crystal, space group, case, method, remark, result
ZnSe, -, "Cr migration by the interstitial mechanism, zinc-blende, charge +2, unpaired electrons: 4", RPA+ on r2SCAN's orbitals, this method missed its lab check, migration barrier in all three dimensions 0.74 eV
tetragonal Sc5Ru4Al, P4/mmm, -, DFT (r2SCAN), -, mean atomic volume 17 Å³/atom
trigonal ScPd2ZnGa2, P-3m1, -, DFT (r2SCAN), -, worst-axis ρ0λ 12.0 ×10⁻¹⁶ Ω m²
PbBi6Te10, R-3m, -, r2SCAN+rVV10, -, modulus of rigidity 19.2 GPa; elastic modulus (E) 47.7 GPa; negative ratio of transverse to axial strain 0.24; mass density 7.66 g/cm³; bulk modulus 29.1 GPa; universal anisotropy 1.7